formula & space group & functional & lattice vibrational entropy at 50 K [J/(mol K)] & lattice vibrational entropy at 100 K [J/(mol K)] & lattice vibrational entropy at 200 K [J/(mol K)] & lattice vibrational entropy at 298 K [J/(mol K)] & lattice vibrational entropy at 600 K [J/(mol K)] & lattice vibrational entropy at 1000 K [J/(mol K)] & expt. \\
\hline
Y3AlTiS7 & P63 & DFT (r2SCAN) & 26 & 96 & 233 & 335 & 532 & 682 & - \\
YBi2O4Cl & P4/mmm, no. 123 & DFT (r2SCAN) & 21.6 & 68.0 & 149.6 & 212.8 & 340.0 & 439.2 & - \\
LaGaOSe2 & Pca21, no. 29 & DFT (r2SCAN) & 19.5 & 58.0 & 121.0 & 165.0 & 248.5 & 311.0 & - \\
Ag2GeTeO6 & P-31c, no. 163 & DFT (r2SCAN) & 30 & 78 & 161 & 230 & 380 & 501 & - \\
RbTi2(PO4)3 & R-3c, no. 167 & DFT (r2SCAN) & 27 & 83 & 203 & 308 & 551 & 760 & - \\
SrCaCuO3 & C2/m, no. 12 & DFT (r2SCAN) & 6.0 & 30.6 & 88.2 & 134.4 & 229.8 & 304.2 & - \\
Cu2Cr3TiS8 & R-3m, no. 166 & DFT (r2SCAN) & 22 & 92 & 245 & 361 & 591 & 766 & - \\
ZnIn2Se3S & P1, no. 1 & r2SCAN+rVV10 & 39.9 & 101.5 & 196.7 & 260.4 & 378.7 & 466.9 & - \\
Ba2Sr(BO3)2 & R-3m, no. 166 & DFT (r2SCAN) & 26 & 81 & 178 & 250 & 403 & 531 & - \\
Nb2Se9 & P-1, no. 2 & r2SCAN+rVV10 & 59 & 152 & 297 & 397 & 582 & 720 & - \\
Ge3Si & P-4m2, no. 115 & DFT (r2SCAN) & 10.0 & 33.6 & 78.0 & 111.6 & 176.8 & 226.8 & - \\
Ba2Sr2P2O & I4/mmm, no. 139 & r2SCAN+rVV10 & 42.0 & 107.8 & 204.4 & 268.1 & 386.4 & 474.6 & - \\
MgW2O6 & Pmn21, no. 31 & r2SCAN+U & 9.0 & 36.0 & 104.4 & 165.6 & 298.8 & 407.7 & - \\
CrSb2S6 & C2/m, no. 12 & r2SCAN+rVV10 & 23.4 & 76.5 & 181.8 & 260.1 & 408.6 & 522.0 & - \\
La2N2S & C2/c, no. 15 & DFT (r2SCAN) & 12.0 & 41.0 & 94.5 & 134.0 & 212.5 & 274.0 & - \\
DyNi4Cd & F-43m, no. 216 & DFT (r2SCAN) & 16.8 & 64.2 & 145.8 & 200.4 & 301.8 & 378.0 & - \\
PtSnSe & Pca21, no. 29 & DFT (r2SCAN) & 10.8 & 36.6 & 78.3 & 106.2 & 157.2 & 195.0 & - \\
3R-CaGe2 & R-3m & DFT (r2SCAN) & 8.7 & 32.1 & 72.3 & 99.9 & 150.6 & 188.4 & - \\
PtSe4 & P21/c, no. 14 & r2SCAN+rVV10 & 23.0 & 66.5 & 136.0 & 182.0 & 266.5 & 330.0 & - \\
Sc2Se3 & Immm & DFT (r2SCAN) & 17.5 & 58.5 & 126.0 & 171.5 & 256.0 & 319.0 & - \\
Co2FeSnO6 & R3, no. 146 & r2SCAN+U & 6 & 31 & 100 & 166 & 315 & 436 & - \\
La2Se3 & Pnma, no. 62 & r2SCAN+rVV10 & 25.5 & 78.0 & 153.0 & 200.0 & 286.0 & 349.5 & La2Se3 (cubic, I-43d): standard entropy = 202.2 J/(mol K) (298 K) \\
Nb4Ni4Si7 & I4/mmm & DFT (r2SCAN) & 12 & 76 & 228 & 351 & 592 & 780 & - \\
HfZr3O8 & I-42m & DFT (r2SCAN) & 14 & 56 & 149 & 229 & 408 & 553 & - \\